- 2H-tungsten disulfide, niobium atom occupying a tungsten lattice site neighboring a chlorine atom occupying a sulfur lattice site: hybrid DFT (HSE06) net spin moment at charge 0 0 μB
- Lu2PdO4 in Cmce, #64: r2SCAN+SOC valence-band spin splitting 0.00 meV, spin-splitting coefficient αVB 0.00 eV Å, spin splitting of the conduction band 0.00 meV, spin-splitting coefficient αCB 0.00 eV Å
- Co5Rh2 in C2/c: DFT (r2SCAN) worst-axis ρ0λ 11.9 ×10⁻¹⁶ Ω m², degree of spin polarization of the current 41 %
- Y2Pt4Ge3Si in P-4m2, neutral H interstitial, 30-atom cell, from the pure elements: DFT (r2SCAN) ΔEf 0.36 eV
- Ca2NiIrN2 in P42/mnm, #136: hybrid DFT (HSE06) calculated band gap Eg 0.00 eV
- HoRh3B2 in P6/mmm, #191: DFT (r2SCAN) (remark: metallic, and in good metals electrons carry most of the heat) electronic heat conductivity λe at 300 K by the Wiedemann–Franz–Lorenz law 22 W m-1 K-1, K/G 1.99, speed of longitudinal sound waves 6.01 km s⁻¹, transverse speed of sound 3.30 km s⁻¹, average speed of sound 3.68 km s⁻¹, ΘD 466 K, minimum lattice thermal conductivity κ_min 1.3 W m-1 K-1
- holmium diboride in P6/mmm, #191: r2SCANh unit-cell edge length a 3.276 Å, c-axis length 3.820 Å [experiment: a = 3.279, c = 3.811 Å (AlB2 type, X-ray powder diffraction)]
- TiPt2 in Cmcm: DFT (r2SCAN) absorption cross section per particle volume (C_abs/V) for a small sphere immersed in water, 400 to 700 nm 7.1 μm²/μm³, absorption cross section per particle volume (C_abs/V) for a small sphere immersed in water, 700 to 1350 nm 4.3 μm²/μm³